Computed values

Crystal; Symmetry; Method; ε_1 at 633 nm; Imaginary dielectric function ε_2(633 nm)
Pt2SnSe3; P-3m1; DFT (r2SCAN); 2.1; 17